Formula  Symmetry  Theory  Result
WIr3  Pm-3m  MACE-MPA-0 (machine-learned potential)  unit cell volume 58.68 Å³; number of atoms in the cell 4; volume per atom 14.67 Å³
MnO  P-6m2  r2SCAN+U  unit-cell volume (Z = 6) 132.2 Å³